Calculated properties

PET-OMat-S (machine-learned potential) run on InScZnO4 [R3m] finished: conventional cell volume (hexagonal axes, 21 atoms) = 274.7 Å³, volume per atom = 13.08 Å³
DFT (PBEsol) run on Ga4P2SbAs [Pm] finished: unit-cell volume = 181.2 Å³, number of atoms in the cell = 8
DFT (PBE) run on Sn2Si3 [Imm2] finished: cell volume V = 523.3 Å³, number of atoms in the cell = 20, volume per atom = 26.16 Å³
PET-MAD-S 1.6 (machine-learned potential) run on SrAlSiH [P3m1, #156] finished: volume of the conventional unit cell (Z = 1) = 76.03 Å³
DFT (r2SCAN) run on yttrium cobalt nickel boride Y2Co2NiB6 [Cmmm, #65] finished: volume of the unit cell = 228.4 Å³, number of formula units Z = 2
DFT (PBE) run on PdPtTe2 [P-3m1] finished: volume of the conventional unit cell = 90.67 Å³, number of formula units Z = 1, volume per atom = 22.67 Å³
DFT (r2SCAN) run on intermetallic Sm5Bi3 [P6_3/mcm, #193] finished: conventional cell volume (16 atoms) = 493.0 Å³, volume per atom = 30.81 Å³
DFT (PBEsol) run on aluminum nitride AlN [P4_2/mnm, #136] finished: volume of the conventional unit cell = 87.10 Å³, number of atoms in the cell = 8, volume per atom = 10.89 Å³
r²SCAN+rVV10 run on ZnC2N4H2 [Pnnm, #58] finished: volume of the conventional unit cell = 185.2 Å³, number of formula units Z = 2
DFT (r2SCAN) run on gadolinium gold oxide GdAu3O6 [P6_3mc, #186] finished: unit cell volume (20 atoms) = 288.2 Å³
DFT (PBEsol) run on intermetallic VPd [Pnma, #62] finished: cell volume = 218.7 Å³, number of formula units Z = 8
MACE-MPA-0 (machine-learned potential) run on Cu2ZnIn2SeS4 [Cm, #8] finished: unit cell volume = 445.6 Å³, number of atoms in the cell = 20